{"formula": "UO2F2 (uranyl fluoride)", "sg": "R-3m", "xc": "DFT (r2SCAN)", "unit-cell volume (hexagonal axes, 15 atoms) [Å³]": 249.6}